Simulation summary

formula	symmetry	theory	result
hcp Sn	P63/mmc	PBE+D2	unit-cell volume (2 atoms) 57.96 Å³; volume per atom 28.98 Å³
tetragonal PdCo₂Nb	P4/mmm, #123	DFT-r2SCAN	unit-cell volume 52.20 Å³; number of formula units Z 1
orthorhombic HgBa₂S₃	Pnma, #62	DFT-r2SCAN	unit-cell volume (24 atoms) 683.8 Å³
tetragonal In₃PAs₂	I4̄m2, #119	DFT-PBEsol	unit-cell volume (Z = 2) 327.4 Å³
trigonal Mn₂CdRb₃Cl₉	P3̄m1, #164	r2SCAN+U+rVV10	unit-cell volume (Z = 1) 393.4 Å³
trigonal lithium vanadium oxyfluoride	P3̄m1, #164	r2SCAN+U	unit-cell volume (Z = 1) 52.02 Å³; volume per atom 8.670 Å³
hexagonal Bi₂IrY₆	P6̄2m, #189	r2SCAN+rVV10	unit-cell volume (Z = 1) 251.4 Å³
NbSSe	P3m1	r2SCAN+D3(BJ)	unit-cell volume 250.6 Å³; number of atoms in the cell 12; volume per atom 20.88 Å³
tetragonal InAgCoMg	P4̄2m, #111	MACE-MPA-0 (machine-learned potential)	unit-cell volume (16 atoms) 270.3 Å³
Hf3Zn2In	P4/mmm	OFR2	unit-cell volume (6 atoms) 110.8 Å³
monoclinic RbCs₂Br₃F₆	C2/m, #12	PET-MAD-S 1.6 (machine-learned potential)	unit-cell volume 706.1 Å³; number of atoms in the cell 24; volume per atom 29.42 Å³
rhombohedral Cu₃NiMg₂	R3̄m, #166	PET-OMat-S (machine-learned potential)	unit-cell volume (hexagonal axes, Z = 3) 252.7 Å³